DFT results

Formula & Symmetry & Functional & Result \\
\hline
BaSrTa2N2O4 & No. 107 & PBEsol & volume of the conventional unit cell 271.6 Å³; number of formula units Z 2 \\
zinc indium telluride (ZnIn2Te4) & No. 111 & LAK & unit cell volume (7 atoms) 254.2 Å³; volume per atom 36.32 Å³ \\
ScRhTe & No. 186 & r²SCAN & unit-cell volume (Z = 2) 130.5 Å³; volume per atom 21.75 Å³ \\
GaSeCl & No. 59 & rev-vdW-DF2 & unit cell volume (Z = 2) 136.0 Å³ \\
TaAlN2 & P3m1 & PBEsol & volume of the conventional unit cell 47.11 Å³; number of formula units Z 1; volume per atom 11.78 Å³ \\
Ga2SbN2As & No. 156 & r²SCAN+D3(BJ) & volume of the conventional unit cell (Z = 1) 102.0 Å³ \\
pseudobrookite-type Ga2TiO5 & - & SevenNet-l3i5 (machine-learned potential) & cell volume (Z = 4) 369.2 Å³; volume per atom 11.54 Å³ \\
chalcopyrite CuGaSe2 & I-42d & PBE0 & volume of the unit cell 353.8 Å³; number of atoms in the cell 16 \\